First-principles data

r²SCAN run on cubic K2LiAlF6 in Fm-3m finished: unit cell volume (Z = 4) = 477.6 Å³, volume per atom = 11.94 Å³
r²SCAN run on BaSn3O4 in P-62c finished: cell volume (16 atoms) = 312.3 Å³
GGA-PBE run on SrGeN2 in P21/c finished: cell volume (Z = 4) = 250.2 Å³
r²SCAN run on Ca2PdSn3 in Cm finished: conventional cell volume (Z = 2) = 305.0 Å³, volume per atom = 25.42 Å³
r²SCAN run on Hg4Ag2Pd3 in Fmm2 finished: unit cell volume (Z = 4) = 658.6 Å³
PBE+D3(BJ) run on Cd2Au2O5 in P-3m1 finished: unit cell volume = 116.8 Å³, number of atoms in the cell = 9
r²SCAN run on elpasolite Cs2NaBiF6 finished: unit-cell volume (Z = 4) = 767.2 Å³
GGA-PBE run on CsCuO2 in I41/amd finished: conventional cell volume (Z = 8) = 740.5 Å³